DFT results

According to DFT (r2SCAN), CdAlSbSe (R3m, #160) has an electronic band gap at the r2SCAN level without SOC of 0.93 eV.
At the DFT (r2SCAN) level, Li2SbBS4 (Pmn21) shows an electronic band gap at the r2SCAN level without SOC of 1.36 eV.